Simulation summary

## UIrGa5 (P4/mmm)
r²SCAN results
unit cell volume: 126.5 Å³
number of formula units Z: 1

## KAuI4 (P21/c)
optB86b-vdW results
unit cell volume (Z = 2): 466.0 Å³
volume per atom: 38.83 Å³

## LiNaMoO4 (I-4)
SevenNet-0 (machine-learned potential) results
unit cell volume: 235.2 Å³
number of formula units Z: 2

## CaCu3O4 (P2/m)
r2SCAN+U results
unit cell volume (8 atoms): 88.48 Å³
volume per atom: 11.06 Å³

## TaW2Ti4Nb2 (C2/m)
r²SCAN results
unit cell volume (Z = 2): 305.3 Å³
volume per atom: 16.96 Å³

## Cs2SnTe2Se (C2/m)
r2SCAN+rVV10 results
unit cell volume (Z = 4): 1062 Å³

## Ga2Al3As4Bi (R3m)
GFN1-xTB (tight binding) results
unit cell volume (hexagonal axes, Z = 3): 763.7 Å³
volume per atom: 25.46 Å³

## MgTi4Ag2Zn (R-3m)
PET-OMat-S (machine-learned potential) results
unit cell volume (hexagonal axes): 420.3 Å³
number of atoms in the cell: 24
volume per atom: 17.51 Å³

## Li2Dy2ZrS6 (C2/m)
r²SCAN results
unit cell volume (Z = 2): 476.1 Å³

## LiZnN (F-43m)
LDA results
unit cell volume (12 atoms): 110.2 Å³

## InGa3Bi4S4 (P1)
rVV10 results
unit cell volume (12 atoms): 343.5 Å³

## Mg6AuBi2 (P-62m)
r²SCAN results
unit cell volume: 210.3 Å³
number of atoms in the cell: 9

## CaNdTe2 (P4/nmm)
r2SCAN+rVV10 results
unit cell volume (Z = 2): 253.1 Å³

## CaSn3Se4 (Cmmm)
HSE06 results
unit cell volume (16 atoms): 436.5 Å³

## ordered NaBr0.5Cl1.5 (R-3m)
r²SCAN results
unit cell volume (hexagonal axes, 18 atoms): 477.7 Å³
volume per atom: 26.54 Å³

## Ga2AlN3 (Imm2)
PET-OMat-S (machine-learned potential) results
unit cell volume: 136.5 Å³
number of formula units Z: 2